Simulation summary

Nb<sub>3</sub>MoN<sub>4</sub> (P-6m2, no. 187) was studied in GGA-PBE, where its cell volume V (8 atoms) equals 85.82 Å³ and its volume per atom equals 10.73 Å³.
MgAg<sub>5</sub>P (P4/mmm, no. 123) was studied in GGA-PBEsol, where its unit cell volume (Z = 1) equals 121.5 Å³ and its volume per atom equals 17.36 Å³.
Within GGA-PBEsol, SrIrSi<sub>3</sub> (Fmm2, no. 42) is found to have a volume of the conventional unit cell of 360.0 Å³ and a number of formula units Z of 4.
Within r²SCAN+D4, AgAlSiS4 (I-4) is found to have a volume of the unit cell of 304.1 Å³ and a number of formula units Z of 2.
Within GGA-PBEsol, RbUO<sub>3</sub>Cl (P2<sub>1</sub>/m, no. 11) is found to have a unit cell volume (Z = 2) of 249.5 Å³.
In<sub>3</sub>Ga<sub>2</sub>As<sub>4</sub>Sb (Imm2, no. 44) was studied in GGA-PBEsol, where its conventional cell volume equals 542.0 Å³ and its number of formula units Z equals 2.
LiRuGa<sub>2</sub> (Fm-3m, no. 225) was studied in PET-OMAD-S (machine-learned potential), where its volume of the unit cell (16 atoms) equals 214.0 Å³.
zircon-type ScPO4 (I41/amd) was studied in GGA-PBE, where its conventional cell volume (24 atoms) equals 258.0 Å³.
HgOs<sub>2</sub>O<sub>6</sub> (Fd-3m, no. 227) was studied in r²SCAN, where its unit-cell volume equals 1022 Å³ and its number of atoms in the cell equals 72.
Within GGA-PBE, HfNb<sub>3</sub>Si<sub>4</sub> (Pmm2, no. 25) is found to have a cell volume (8 atoms) of 131.1 Å³.
Zn<sub>2</sub>TeS (Cm, no. 8) was studied in r²SCAN, where its unit cell volume equals 380.0 Å³, its number of formula units Z equals 4 and its volume per atom equals 23.75 Å³.
Be<sub>4</sub>P<sub>2</sub>Se (I-4m2, no. 119) was studied in r²SCANh, where its unit cell volume equals 199.1 Å³, its number of atoms in the cell equals 14 and its volume per atom equals 14.22 Å³.
Within GGA-PBEsol, Ag<sub>3</sub>Sn (Imm2, no. 44) is found to have a cell volume V of 145.0 Å³ and a number of atoms in the cell of 8.
rosiaite-type PbSb<sub>2</sub>O<sub>6</sub> was studied in r²SCAN, where its unit cell volume equals 132.9 Å³ and its number of atoms in the cell equals 9.
MgTi2N3 (Pnma) was studied in r²SCAN, where its cell volume (24 atoms) equals 229.0 Å³.
Within GGA-PBE, H-LaBO3 (P21/m) is found to have a volume of the unit cell of 131.1 Å³, a number of atoms in the cell of 10 and a volume per atom of 13.11 Å³.
Within r²SCAN, Y<sub>2</sub>ZrZn<sub>6</sub> (P6/mmm, no. 191) is found to have a unit cell volume of 169.5 Å³ and a number of atoms in the cell of 9.
Sc<sub>5</sub>MgIn<sub>3</sub> (P6<sub>3</sub>/mcm, no. 193) was studied in r²SCAN, where its cell volume equals 409.3 Å³ and its number of formula units Z equals 2.
WRh<sub>2</sub>Co (Ama2, no. 40) was studied in r²SCAN, where its cell volume (Z = 4) equals 213.6 Å³.
Within SevenNet-0 (machine-learned potential), La2YAl3O9 (Cmmm) is found to have a unit cell volume (Z = 2) of 324.3 Å³.
AgBiOTe (P4/nmm, no. 129) was studied in r²SCAN, where its volume of the conventional unit cell equals 169.9 Å³ and its number of formula units Z equals 2.
Within BEEF-vdW, Mo<sub>3</sub>SnS<sub>7</sub>Se (P3m1, no. 156) is found to have a unit-cell volume of 253.4 Å³ and a number of formula units Z of 1.
Cu2InGaSe4 (I-4) was studied in GGA-PBE, where its cell volume V equals 385.7 Å³ and its number of atoms in the cell equals 16.
Within SevenNet-0 (machine-learned potential), LuTaO<sub>4</sub> (P-4m2, no. 115) is found to have a volume of the conventional unit cell (Z = 1) of 66.93 Å³.
Co2Pt4Ni3 (C2/m) was studied in MACE-MPA-0 (machine-learned potential), where its cell volume equals 240.8 Å³ and its number of atoms in the cell equals 18.
Within PET-OMat-S (machine-learned potential), Al<sub>2</sub>In<sub>2</sub>BP<sub>5</sub> (Cm, no. 8) is found to have a unit cell volume (20 atoms) of 412.4 Å³ and a volume per atom of 20.62 Å³.
Sr<sub>3</sub>InO (Pm-3m, no. 221) was studied in r²SCAN, where its volume of the unit cell (Z = 1) equals 141.2 Å³.
KNb(BO<sub>3</sub>)<sub>2</sub> (R-3, no. 148) was studied in r²SCAN+rVV10, where its unit cell volume (hexagonal axes, Z = 3) equals 366.3 Å³ and its volume per atom equals 12.21 Å³.
Within r²SCAN, LiSrEuTeO<sub>6</sub> (Pc, no. 7) is found to have a conventional cell volume (Z = 2) of 247.2 Å³.
Within GGA-PBEsol, ThCr2Si2-type NpCo<sub>2</sub>Si<sub>2</sub> (remark: not the ground state) is found to have a conventional cell volume (Z = 2) of 140.8 Å³.
Within PET-OMat-S (machine-learned potential), TaV2C2 (P63/mmc) is found to have a volume of the conventional unit cell (Z = 2) of 116.7 Å³.
ScNi2B2C (I4/mmm) was studied in r²SCAN, where its unit-cell volume equals 120.0 Å³ and its number of atoms in the cell equals 12.